monoclinic Zn2AgCu2 in No. 12 | r2SCAN | worst-axis ρ0λ 9.79 ×10⁻¹⁶ Ω m²
trigonal AlGaNi4La2 in No. 164 | r2SCAN | worst-axis ρ0λ 17.9 ×10⁻¹⁶ Ω m²
monoclinic Zr7As4 in No. 12 | r2SCAN | worst-axis ρ0λ 47.5 ×10⁻¹⁶ Ω m²
MgCuAg14 in Amm2 | r2SCAN | worst-axis ρ0λ 13.1 ×10⁻¹⁶ Ω m²
orthorhombic Rh3MnV2 in No. 65 | r2SCAN | worst-axis ρ0λ 16.5 ×10⁻¹⁶ Ω m² | spin polarisation of the current -13 %
tetragonal Au4Y in No. 87 | r2SCAN | worst-axis ρ0λ 18.0 ×10⁻¹⁶ Ω m²
orthorhombic SnZn2 in No. 44 | r2SCAN | worst-axis ρ0λ 14.6 ×10⁻¹⁶ Ω m²
tetragonal AlIn8La2 in No. 123 | r2SCAN | worst-axis ρ0λ 16.9 ×10⁻¹⁶ Ω m²
Ti2Nb3Zn2 in C2/m | r2SCAN | worst-axis ρ0λ 18.2 ×10⁻¹⁶ Ω m² | spin polarisation of the current -5 %
rhombohedral ZnAg2CuY4 in No. 166 | r2SCAN | worst-axis ρ0λ 14.8 ×10⁻¹⁶ Ω m²
tetragonal ZnPd5Hf in No. 123 | r2SCAN | worst-axis ρ0λ 15.3 ×10⁻¹⁶ Ω m²
tetragonal Zr8Hf in No. 139 | r2SCAN | worst-axis ρ0λ 7.89 ×10⁻¹⁶ Ω m²
tetragonal NiYGe3 in No. 107 | r2SCAN | worst-axis ρ0λ 56.0 ×10⁻¹⁶ Ω m²
monoclinic Ti2ZrSe6 in No. 12 | r2SCAN+rVV10 | worst-axis ρ0λ 923 ×10⁻¹⁶ Ω m²
tetragonal In2CuPt9 in No. 123 | r2SCAN | worst-axis ρ0λ 12.3 ×10⁻¹⁶ Ω m²
trigonal Zn2Au2AgMg in No. 164 | r2SCAN | worst-axis ρ0λ 11.9 ×10⁻¹⁶ Ω m²
La2MgPt3Ge4 in P-4m2 | r2SCAN | worst-axis ρ0λ 36.4 ×10⁻¹⁶ Ω m²
orthorhombic Al5Rh6Sc in No. 65 | r2SCAN | worst-axis ρ0λ 21.8 ×10⁻¹⁶ Ω m²
tetragonal Cu2Rh5Fe in No. 139 | r2SCAN | worst-axis ρ0λ 12.5 ×10⁻¹⁶ Ω m²
orthorhombic Zn3Fe5 in No. 25 | r2SCAN | worst-axis ρ0λ 14.2 ×10⁻¹⁶ Ω m² | spin polarisation of the current 86 %
tetragonal AuRuSr2N in No. 123 | r2SCAN | worst-axis ρ0λ 56.0 ×10⁻¹⁶ Ω m²
tetragonal Ir2RhYB in No. 123 | r2SCAN | worst-axis ρ0λ 13.5 ×10⁻¹⁶ Ω m²
orthorhombic In5Ag2Ca in No. 71 | r2SCAN | worst-axis ρ0λ 20.8 ×10⁻¹⁶ Ω m²
monoclinic Au9Mg2 in No. 12 | r2SCAN | worst-axis ρ0λ 14.8 ×10⁻¹⁶ Ω m²
tetragonal In4As3Se in No. 121 | r2SCAN+rVV10 | worst-axis ρ0λ 31.6 ×10⁻¹⁶ Ω m²
Hf2PtGe2 in C2/m | r2SCAN | worst-axis ρ0λ 40.5 ×10⁻¹⁶ Ω m²
Ag2Au7Ge2 in Immm | r2SCAN | worst-axis ρ0λ 14.7 ×10⁻¹⁶ Ω m²
orthorhombic AlY5Si5 in No. 63 | r2SCAN | worst-axis ρ0λ 36.2 ×10⁻¹⁶ Ω m²
rhombohedral GaRu4Hf3 in No. 166 | r2SCAN | worst-axis ρ0λ 16.8 ×10⁻¹⁶ Ω m²
orthorhombic Sn2CaBa in No. 63 | r2SCAN | worst-axis ρ0λ 71.3 ×10⁻¹⁶ Ω m²
monoclinic SnZn2Sr2 in No. 12 | r2SCAN | worst-axis ρ0λ 82.5 ×10⁻¹⁶ Ω m²
tetragonal RhNi2Ti in No. 123 | r2SCAN | worst-axis ρ0λ 16.9 ×10⁻¹⁶ Ω m² | spin polarisation of the current -31 %